DFT results

| formula | space group | theory | total magnetic moment [μB/formula unit] |
|---|---|---|---|
| RbSn2B7N7(PF6)F4 | Pc | HSE | 0.00 |
| monoclinic CsLiHf2S5 | C2/m | r2SCAN+rVV10 | 0.00 |
| K2AgMgF6 | P4/mmm | r²SCAN | 0.00 |
| K2AgP | Cmcm | r2SCAN+rVV10 | 0.00 |